Compound & Space group & Theory & Remark & Calculated band gap [eV] \\
\hline
rhombohedral lacunar spinel Mo4GaSe8 & - & r2SCAN & - & 0.41 \\
radium scandium bismuth oxide (Ra2ScBiO6) & Fm-3m, cubic & v2-sregTM & - & 1.97 \\
SnMgCuKS4 & P31, trigonal & HSE06 & - & 2.39 \\
Ag3TlCl2F6 & C2/m, monoclinic & HSE06 & - & 0.66 \\
gold scandium gallium oxide (AuSc17Ga6O36) & P1, triclinic & HSE06 & - & 3.07 \\
GdCrI6 & C2 & HSE06 & - & 1.87 \\
barium niobium vanadium oxide (BaNb3VO6) & P4mm, tetragonal & r2SCAN & - & 0.00 \\
NbSiO4 & I41/amd, tetragonal & HSE06 & - & 2.25 \\
C9H11O2N3S & Cc & HSE06 & - & 3.36 \\
lead holmium tin sulfide (Pb3Ho2Sn3S12) & Pmc21, orthorhombic & HSE06 & 4f levels left out & 1.39 \\
Li-Nb-Ir compound LiNbIr8 & Cm, monoclinic & HSE06 & - & 0.00 \\
Sc-Mg-Ir compound Sc2MgIr2 & Immm, orthorhombic & r2SCAN & - & 0.00 \\